A nanosheet of Sb2SeTe2 (space group #11) (3-layer-thick film) was studied in r²SCAN+D3(BJ), where its cleavage energy equals 0.3 J/m2.
A nanosheet of PdCo2Ta4Se12 (space group #12) (2-layer-thick film) was studied in rVV10, where its cleavage energy equals 0.5 J/m2.
A nanosheet of SnP2O6F2 (space group #147) (2-layer-thick film) was studied in HSE06+D3, where its cleavage energy equals 0.2 J/m2.
Within r²SCAN+D3(BJ)-ATM, a nanosheet of SnPt2O6 (space group #12) (1L nanosheet) is found to have a cleavage energy of 0.3 J/m2.